DFT results

At the SevenNet-0 (machine-learned potential) level, CdLaZnIn2 [I4mm] shows a conventional cell volume (Z = 2) of 247.8 Å³. According to PET-OMat-S (machine-learned potential), rhombohedral HgSiF₆ (mercuric fluorosilicate) [R3̄, no. 148] has a conventional cell volume (hexagonal axes) of 330.9 Å³ and a number of formula units Z of 3.